AuBGeS₄ (I4̄, #82) was studied in PET-MAD-S 1.6 (machine-learned potential), where its atomic volume equals 19.8 Å3/atom.
Within r2SCAN with HSE06 band edges, Ce substituting for Lu (CeLu) in monoclinic fergusonite lutetium niobate (remark: further charges may be stable) is found to have a (+1/0) level relative to the valence band maximum of 3.20 eV and a (+1/0) level's depth below the conduction band minimum of 2.02 eV.
Within r2SCAN with spin–orbit coupling, mobile holes (h⁺) in Ca₂BN₂H (Pnma, #62) is found to have a Seebeck coefficient α for a doping density of 1e+18/cm³ at 600 K of 679 μV/K, a Seebeck coefficient α for a doping density of 1e+19/cm³ at 600 K of 482 μV/K, a Seebeck coefficient α for a doping density of 1e+20/cm³ at 600 K of 293 μV/K and a Seebeck coefficient α for a doping density of 1e+21/cm³ at 600 K of 140 μV/K.
Within DFT-r2SCAN, the (001) face of niobium vanadium boride NbV₂B₄ (Immm, #71) is found to have a work function of 3.78 eV.